At the r²SCAN+rVV10 level, Cs2TcO3F3 (P63mc, no. 186) shows a depth of the self-trapped hole's level of 2.74 eV and a hole self-trapping energy of 1.00 eV.
According to DFT (r2SCAN), K2ZnTe2 (Ibam, no. 72) has a depth of the self-trapped hole's level of 0.63 eV and a hole self-trapping energy of 0.081 eV.